Computed values

Formula  Symmetry  Functional  Result  measured
cubic SrF2  Fm-3m  PET-MAD-S 1.6 (machine-learned potential)  E_f -4.28 eV atom⁻¹  formation enthalpy = -288.89 kcal/mol
Fr2RbAmF6  R-3m  DFT-r2SCAN  theoretical E_gap 0.92 eV  -